DFT results

At the DFT (r2SCAN) level, Hf₂IrSi₂ in No. 71 shows an average Bader volume of Hf of 13.9 Å³, an average Bader volume of Ir of 23.2 Å³ and an average Bader volume of Si of 15.1 Å³. At the DFT (r2SCAN) level, Ba₃Gd₂IrO₉ in No. 164 shows an average Bader volume of Ba of 24.0 Å³, an average Bader volume of Gd of 13.7 Å³, an average Bader volume of Ir of 10.4 Å³ and an average Bader volume of O of 14.1 Å³. According to DFT (r2SCAN), TaMoCo in No. 46 has an average Bader volume of Ta of 14.6 Å³, an average Bader volume of Mo of 16.1 Å³ and an average Bader volume of Co of 13.0 Å³. At the DFT (r2SCAN) level, ZrAu₉ in No. 12 shows an average Bader volume of Zr of 12.7 Å³ and an average Bader volume of Au of 18.4 Å³.